DFT results

[rVV10] CdI₆Sn₂ (C2/m), +1% strain along the [100] axis, no transverse cell relaxation: lowest zone-center optical phonon frequency (negative if imaginary) = 19.07 cm^-1
[vdW-DF2] Al₂SSeTe (Cm), constrained to the Ga₂SSeTe lattice: bulk modulus K = 24 GPa